Computed values

HSE06 predicts that cubic BaFeO3 (space group No. 221) (remark: without LO-TO splitting) has a top optical phonon of 449 cm⁻¹.
r2SCAN with HSE06 band edges predicts that Ga_Al in Ga3AlO6 (space group No. 2) (in the growth limit that most favours this defect) has a formation energy with Fermi level in mid gap of 0.12 eV.
r2SCAN gives the (121) surface of Sr2GaTaO6 (space group I4/m) (remark: may be polar) a surface energy of 1.89 J/m².
r2SCAN+rVV10 gives SrYAgTe2S (space group No. 63) a bulk over shear modulus of 1.71, a longitudinal sound speed of 3.91 km/s, a transverse sound speed of 2.24 km/s, a mean sound speed of 2.49 km/s, a Debye temperature of 246 K and a minimum lattice thermal conductivity of 0.51 W/(m K).
r2SCAN gives YScO3 (space group No. 74) (remark: has imaginary modes) an electronic permittivity of 4.34, a refractive index of 2.08, a birefringence of 0.052, a reflectance below the gap of 0.124, an electronic polarisability of 7.87 Å³ per formula unit and a highest polar longitudinal frequency of 725 cm-1.
r2SCAN predicts that Y2NiIrSi4 (space group No. 38) has an interband ε2 (3 eV) of 11 and an interband ε2 (5 eV) of 8.5.
r2SCAN predicts that Y3Ga3AlGe2 (space group No. 189) has an absorption of a small sphere in water (400 to 700 nm) of 11 μm²/μm³ and an absorption of a small sphere in water (700 to 1350 nm) of 3.5 μm²/μm³.
r2SCAN predicts that CaPd5P (space group No. 123) has a field gradient Vzz (Ca) of -0.69 ×10²¹ V/m², a field gradient's asymmetry (Ca) of 0.00, a quadrupole coupling size (Ca) of 0.682 MHz, a highest NQR line (Ca) of 0.146 MHz, a field gradient Vzz (P) of 0.45 ×10²¹ V/m² and a field gradient's asymmetry (P) of 0.00.